Computed values

Calculations on the Ca_Zr-Ti_Zr complex in monoclinic ZrO2 (P21/c) with HSE06 (remark: the host may rearrange around Ca_Zr–Ti_Zr(0); the host may rearrange around Ca_Zr(0)) yield a binding energy (positive if they attract) (Ca_Zr(0) + Ti_Zr(0) → Ca_Zr–Ti_Zr(0)) of 0.51 eV.
With HSE06, we obtain for the Mg_Hf-Sc_Hf complex in ferroelectric orthorhombic HfO2 (remark: the host may rearrange around Mg_Hf(0)) a binding energy (positive if they attract) (between neutral defects) of 0.98 eV.